Calculations on MgSi(BO3)2 in R-3 (T = 300 K) with r2SCAN meta-GGA yield a κph of 25 W/m-K, a lattice thermal conductivity κl in the absence of isotopic disorder of 26 W/m-K, a lattice thermal conductivity at a crystallite size of 100 nm of 17 W/m-K, a lattice thermal diffusivity αL of 9.0 mm²/s, a CV of 2.81 MJ/(m³ K) and a heat-capacity-weighted anharmonic linewidth (% of frequency) of 0.69.

Calculations on Ca2BrClF2 in P4mm (T = 600 K) with r2SCAN+rVV10 yield a κph ∥ a of 2.2 W/m-K, a κL,b of 2.2 W/m-K and a lattice thermal conductivity κl in the c direction of 0.89 W/m-K.

With r2SCAN+U, we obtain for Ba3NiSn2O9 in P-3m1 (T = 600 K) a κph of 2.0 W/m-K, a lattice thermal conductivity κl in the absence of isotopic disorder of 2.0 W/m-K, a lattice thermal conductivity at a crystallite size of 100 nm of 1.8 W/m-K, a lattice thermal diffusivity αL of 0.68 mm²/s, a CV of 2.93 MJ/(m³ K) and a heat-capacity-weighted anharmonic linewidth (% of frequency) of 7.2.

With r2SCAN meta-GGA, we obtain for SrTa2O6 in P4/mmm (at 300 K) a κph of 8.4 W/m-K, a lattice thermal conductivity κl in the absence of isotopic disorder of 8.4 W/m-K, a lattice thermal conductivity at a crystallite size of 100 nm of 6.9 W/m-K, a lattice thermal diffusivity αL of 3.5 mm²/s, a CV of 2.38 MJ/(m³ K) and a heat-capacity-weighted anharmonic linewidth (% of frequency) of 2.9.

With r2SCAN+U, we obtain for MgCoPdO4 in Imma (at 600 K) a κph ∥ a of 10 W/m-K, a κL,b of 13 W/m-K and a lattice thermal conductivity κl in the c direction of 8.8 W/m-K.

With r2SCAN+U, we obtain for GaZrMoO6 in P42nm (at 300 K) a κph of 4.9 W/m-K, a lattice thermal conductivity κl in the absence of isotopic disorder of 4.9 W/m-K, a lattice thermal conductivity at a crystallite size of 100 nm of 4.0 W/m-K, a lattice thermal diffusivity αL of 1.8 mm²/s, a CV of 2.77 MJ/(m³ K) and a heat-capacity-weighted anharmonic linewidth (% of frequency) of 3.8.

Calculations on In2SnSiP4 in Fmm2 (at 300 K) with r2SCAN meta-GGA (remark: metallic, and in good metals electrons carry most of the heat; the lattice part leaves out scattering by electrons, so may be too high) yield a κph of 8.2 W/m-K, a lattice thermal conductivity κl in the absence of isotopic disorder of 8.4 W/m-K, a lattice thermal conductivity at a crystallite size of 100 nm of 3.7 W/m-K, a lattice thermal diffusivity αL of 5.3 mm²/s, a CV of 1.56 MJ/(m³ K) and a heat-capacity-weighted anharmonic linewidth (% of frequency) of 1.1.

With r2SCAN meta-GGA, we obtain for cooperite (PtS) (T = 300 K) a κph of 75 W/m-K, a lattice thermal conductivity κl in the absence of isotopic disorder of 79 W/m-K, a lattice thermal conductivity at a crystallite size of 100 nm of 27 W/m-K, a lattice thermal diffusivity αL of 39 mm²/s, a CV of 1.92 MJ/(m³ K) and a heat-capacity-weighted anharmonic linewidth (% of frequency) of 0.21.

Calculations on black P in Cmce (T = 600 K) with r2SCAN+rVV10 yield a κph ∥ a of 39 W/m-K, a κL,b of 2.8 W/m-K and a lattice thermal conductivity κl in the c direction of 17 W/m-K.

With r2SCAN meta-GGA, we obtain for ordered Hg0.25Zn0.75S in P-43m (T = 300 K) a κph of 4.0 W/m-K, a lattice thermal conductivity κl in the absence of isotopic disorder of 4.2 W/m-K, a lattice thermal conductivity at a crystallite size of 100 nm of 2.9 W/m-K, a lattice thermal diffusivity αL of 2.2 mm²/s, a CV of 1.80 MJ/(m³ K) and a heat-capacity-weighted anharmonic linewidth (% of frequency) of 1.9.

Calculations on Ag2CuSbS4 in I-42m (T = 300 K) with r2SCAN meta-GGA yield a κph ∥ a of 1.0 W/m-K, a κL,b of 1.0 W/m-K and a lattice thermal conductivity κl in the c direction of 0.72 W/m-K.

With r2SCAN meta-GGA, we obtain for Ir2S3 in Pbcn (T = 600 K) a κph ∥ a of 9.9 W/m-K, a κL,b of 14 W/m-K and a lattice thermal conductivity κl in the c direction of 13 W/m-K.

Calculations on karrooite (MgTi2O5) (T = 300 K) with r2SCAN meta-GGA yield a κph ∥ a of 11 W/m-K, a κL,b of 9.2 W/m-K and a lattice thermal conductivity κl in the c direction of 9.7 W/m-K.

Calculations on C-type Nd2O3 (T = 300 K) with r2SCAN meta-GGA yield a κph of 9.6 W/m-K, a lattice thermal conductivity κl in the absence of isotopic disorder of 9.8 W/m-K, a lattice thermal conductivity at a crystallite size of 100 nm of 4.6 W/m-K, a lattice thermal diffusivity αL of 4.8 mm²/s, a CV of 2.02 MJ/(m³ K) and a heat-capacity-weighted anharmonic linewidth (% of frequency) of 1.6.

Calculations on Ag4Bi2O5 in Pnna (T = 300 K) with r2SCAN meta-GGA yield a κph ∥ a of 1.2 W/m-K, a κL,b of 0.77 W/m-K and a lattice thermal conductivity κl in the c direction of 0.78 W/m-K.

With r2SCAN+rVV10, we obtain for CdAlSbTe in R3m (T = 600 K) a κph ∥ a of 3.7 W/m-K, a κL,b of 3.7 W/m-K and a lattice thermal conductivity κl in the c direction of 2.7 W/m-K.

Calculations on PbCuAsO4 in P-1 (T = 600 K) with r2SCAN meta-GGA yield a κph of 0.98 W/m-K, a lattice thermal conductivity κl in the absence of isotopic disorder of 0.98 W/m-K, a lattice thermal conductivity at a crystallite size of 100 nm of 0.86 W/m-K, a lattice thermal diffusivity αL of 0.39 mm²/s, a CV of 2.49 MJ/(m³ K) and a heat-capacity-weighted anharmonic linewidth (% of frequency) of 6.4.

Calculations on KErS2 in R-3m (at 600 K) with r2SCAN+rVV10 yield a κph of 2.5 W/m-K, a lattice thermal conductivity κl in the absence of isotopic disorder of 2.6 W/m-K, a lattice thermal conductivity at a crystallite size of 100 nm of 2.0 W/m-K, a lattice thermal diffusivity αL of 1.6 mm²/s, a CV of 1.64 MJ/(m³ K) and a heat-capacity-weighted anharmonic linewidth (% of frequency) of 3.3.

Calculations on Ag2CdO4 in I41/amd (at 600 K) with r2SCAN meta-GGA yield a κph ∥ a of 8.5 W/m-K, a κL,b of 8.5 W/m-K and a lattice thermal conductivity κl in the c direction of 1.2 W/m-K.

Calculations on Mg3SnTe4 in P2/c (at 300 K) with r2SCAN+rVV10 yield a κph of 1.5 W/m-K, a lattice thermal conductivity κl in the absence of isotopic disorder of 1.5 W/m-K, a lattice thermal conductivity at a crystallite size of 100 nm of 1.1 W/m-K, a lattice thermal diffusivity αL of 1.1 mm²/s, a CV of 1.45 MJ/(m³ K) and a heat-capacity-weighted anharmonic linewidth (% of frequency) of 8.0.

With r2SCAN+U, we obtain for NiU2O6 in P321 (T = 300 K) a κph ∥ a of 4.9 W/m-K, a κL,b of 4.9 W/m-K and a lattice thermal conductivity κl in the c direction of 7.3 W/m-K.

Calculations on Sr4FePtO8 in Cmmm (at 300 K) with r2SCAN+U yield a κph of 3.0 W/m-K, a lattice thermal conductivity κl in the absence of isotopic disorder of 3.0 W/m-K, a lattice thermal conductivity at a crystallite size of 100 nm of 2.3 W/m-K, a lattice thermal diffusivity αL of 1.2 mm²/s, a CV of 2.56 MJ/(m³ K) and a heat-capacity-weighted anharmonic linewidth (% of frequency) of 4.9.

Calculations on Aurivillius-phase PbBi2Nb2O9 in Cmc21 (T = 300 K) with r2SCAN meta-GGA yield a κph of 1.3 W/m-K, a lattice thermal conductivity κl in the absence of isotopic disorder of 1.3 W/m-K, a lattice thermal conductivity at a crystallite size of 100 nm of 1.3 W/m-K, a lattice thermal diffusivity αL of 0.55 mm²/s, a CV of 2.39 MJ/(m³ K) and a heat-capacity-weighted anharmonic linewidth (% of frequency) of 6.7.

Calculations on Y6Al2SiS14 in P3 (T = 600 K) with r2SCAN meta-GGA yield a κph ∥ a of 1.0 W/m-K, a κL,b of 1.0 W/m-K and a lattice thermal conductivity κl in the c direction of 1.1 W/m-K.

Calculations on CuMg2GaSe4 in I-42m (T = 300 K) with r2SCAN meta-GGA yield a κph ∥ a of 5.9 W/m-K, a κL,b of 5.9 W/m-K and a lattice thermal conductivity κl in the c direction of 5.5 W/m-K.

Calculations on MgIn2S4 in I-42m (T = 600 K) with r2SCAN+rVV10 yield a κph ∥ a of 4.0 W/m-K, a κL,b of 4.0 W/m-K and a lattice thermal conductivity κl in the c direction of 2.7 W/m-K.

With r2SCAN meta-GGA, we obtain for HgCdO2 in C2/m (at 300 K) a κph ∥ a of 8.3 W/m-K, a κL,b of 8.7 W/m-K and a lattice thermal conductivity κl in the c direction of 16 W/m-K.

With r2SCAN+rVV10, we obtain for ZrOTe in P4/nmm (at 600 K) a κph of 4.9 W/m-K, a lattice thermal conductivity κl in the absence of isotopic disorder of 4.9 W/m-K, a lattice thermal conductivity at a crystallite size of 100 nm of 3.4 W/m-K, a lattice thermal diffusivity αL of 2.4 mm²/s, a CV of 2.00 MJ/(m³ K) and a heat-capacity-weighted anharmonic linewidth (% of frequency) of 3.8.

With r2SCAN+rVV10, we obtain for Pr3Au3Bi4 in I-43d (T = 600 K) a κph of 0.82 W/m-K, a lattice thermal conductivity κl in the absence of isotopic disorder of 0.82 W/m-K, a lattice thermal conductivity at a crystallite size of 100 nm of 0.63 W/m-K, a lattice thermal diffusivity αL of 0.54 mm²/s, a CV of 1.53 MJ/(m³ K) and a heat-capacity-weighted anharmonic linewidth (% of frequency) of 3.3.

Calculations on Ca3MgMnO6 in R-3c (T = 600 K) with r2SCAN+U yield a κph of 3.8 W/m-K, a lattice thermal conductivity κl in the absence of isotopic disorder of 3.8 W/m-K, a lattice thermal conductivity at a crystallite size of 100 nm of 3.4 W/m-K, a lattice thermal diffusivity αL of 1.1 mm²/s, a CV of 3.37 MJ/(m³ K) and a heat-capacity-weighted anharmonic linewidth (% of frequency) of 4.1.

Calculations on MgGa2SiAs4 in I-42m (T = 300 K) with r2SCAN meta-GGA yield a κph ∥ a of 21 W/m-K, a κL,b of 21 W/m-K and a lattice thermal conductivity κl in the c direction of 21 W/m-K.

Calculations on Y5Ge3 in P63/mcm (at 600 K) with r2SCAN meta-GGA (remark: metallic, and in good metals electrons carry most of the heat; by r2SCAN, their part is 5.9 W/(m K) at 300 K; the lattice part leaves out scattering by electrons, so may be too high) yield a κph ∥ a of 1.9 W/m-K, a κL,b of 1.9 W/m-K and a lattice thermal conductivity κl in the c direction of 1.8 W/m-K.